First-principles data

At the r2SCAN meta-GGA level, the (20-21) facet of ordered W0.5Mo0.5Re2C2 [P-6m2, hexagonal] shows a specific surface energy of 3.7 J/m².
At the r2SCAN meta-GGA level, Ca3ScHf2As6 [C2/m] shows a Fermi-level density of states of 0.20 per eV per atom.
At the vdW-DF-cx level, Ba2AuCu [Fm-3m, cubic] shows a lowest zone-center optical phonon frequency (negative if imaginary) of 60.37 cm^-1.
According to r2SCAN+rVV10, HgInGaTe4 [I-4, tetragonal] has an elastic shear modulus of 17.3 GPa, a modulus of elasticity of 44.0 GPa, a ν of 0.27, a ρ of 6.39 g/cm^3, a bulk modulus of 31.8 GPa and an A_U of 0.86.
According to rVV10, CuSnS3 [R-3, rhombohedral] (-0.75% uniaxial strain along [0001]) has a lowest zone-center optical phonon frequency (negative if imaginary) of 54.35 cm^-1.
At the r2SCAN meta-GGA level, SrRhCuSb2 [P4/nmm] shows a reflectance dip wavelength of 520 nm and a reflectance at the dip of 39 %.
According to r2SCAN+rVV10, BiNi2Te3 [R-3m] has a color coordinate L* of 79, a CIE a* of -1, a colour coordinate b* of 3 and a chroma in the CIE L*a*b* colour space of 3.
According to r2SCAN meta-GGA, Zr2CuGeSi3 [Cmcm, orthorhombic] has an ε_2 at 3 eV excluding the intraband (Drude) term of 18 and an ε_2 at 5 eV excluding the intraband (Drude) term of 13.
According to HSE06 hybrid DFT, ordered Ba0.5Sr0.5ZrSe0.5S2.5 [Pmc21, orthorhombic] has a formation energy from the elements of -2.0 eV/atom.
According to r2SCAN+U and HSE06, WO(PO4) [Pna21, orthorhombic] has an electronic part of the relative permittivity (ε_el) of 4.29, an ε_ion of 7.35, a RI of 2.07, a birefringence Δn of 0.375, a sub-bandgap reflectance of 0.122 and an electronic polarisability of 12.2 Å³ per formula unit.
At the r2SCAN meta-GGA level, Pd2Ta5N4 [P63/mmc, hexagonal] shows a formation energy from the elements of -1.0 eV/atom.
At the N12 level, BaAgAsO4 [Cmcm, orthorhombic] shows a formation energy from the elements of -1.6 eV/atom.
According to DFT (PBEsol), TaZnGa2 [Cmmm, orthorhombic] has a ρ of 10.38 g/cm^3, a decomposition energy ΔE_d (compound minus competing phases) of 65 meV atom⁻¹ and a DOS at E_F of 0.30 per eV per atom.
At the r2SCAN+rVV10 level, SrTeSe2 [Pm, monoclinic] shows an electron occupation of the 5s subshell per tellurium atom of 1.9, a centre of gravity of the occupied Te 5s states with respect to the Fermi energy of -11.47 eV, an electron occupation of the 5p subshell per tellurium atom of 3.9, a centre of gravity of the occupied Te 5p states with respect to the Fermi energy of -3.40 eV, an electron occupation of the 4p subshell per selenium atom of 4.8 and a centre of gravity of the occupied Se 4p states with respect to the Fermi energy of -2.89 eV.
According to MACE-MPA-0 (machine-learned potential), BaCaAu4Si4 [Cmmm] has a lowest zone-center optical phonon frequency (negative if imaginary) of 32.72 cm^-1.
At the r2SCAN+rVV10 level, NaEu2Se3 [Immm, orthorhombic] shows a modulus of the europium nuclear quadrupole coupling e²Qq/h of 16.9 MHz and a Eu NQR frequency ν_NQR (highest line) of 4.78 MHz.
At the r2SCAN meta-GGA level, Ti2Pd9Zn [P4/mmm, tetragonal] shows a N_3d(E_F) of Ti in states/(eV·Ti atom) of 0.63, a N_4d(E_F) of Pd in states/(eV·Pd atom) of 0.47 and a N_3d(E_F) of Zn in states/(eV·Zn atom) of 0.015.
According to PET-OMat-S (machine-learned potential), BaGa4Ge3 [P4/mmm, tetragonal] (remark: without LO-TO splitting) has a highest optical phonon frequency at Γ of 200 cm^-1.
According to HSE06 hybrid DFT, Na substituting for Rb in RbI3 [Pnma] (1 in 8) has a calculated width of the largest electronic gap close to E_F of 2.681 eV and a calculated electronic gap between occupied and empty levels of 2.681 eV.
At the HSE06 hybrid DFT level, the (101) facet of PdAuAl4 [P4/mmm, tetragonal] (6.9 Å film) shows a DOS near E_F (about ±0.2 eV) of 0.441 states/eV per atom.
According to DFT (PBEsol), Zr2Ti4GeAs2 [Amm2, orthorhombic] (+2% biaxial strain in the (001) plane) has an average volume per atom of 18 Å^3/atom.
At the HSE06 hybrid DFT level, a-Si0.92Ta0.08O1.063N0.651 (remark: a learned potential made the glass) shows a calculated bandgap with tail states of 3.314 eV.
According to derived from r2SCAN and from diffusion Monte Carlo on cohesion (with LDA's fixed nodes), Ca10Al6Si13N30 [P1, triclinic] has an E_coh/V (DMC) of 0.479 eV/Å³.
At the r2SCAN+rVV10 level, Rb3PmHo2Se6 [C2/m, monoclinic] (remark: 4f levels left out) shows an energy above the ground-state hull of 2 meV atom⁻¹ and a ρ of 5.49 g/cm^3.